PBEsol predicts that Pt8 Ta1 (I4/mmm) (under uniaxial strain of +1.6% in the [100] direction, other dimensions fixed) has a min. optical phonon freq. at Γ (imag. as negative) of 83.68 cm⁻¹.
r2SCAN predicts that Ca1 Ge1 N1 (P4/nmm) (uniaxially strained by +1% along [001]) has a min. optical phonon freq. at Γ (imag. as negative) of 127.9 cm⁻¹.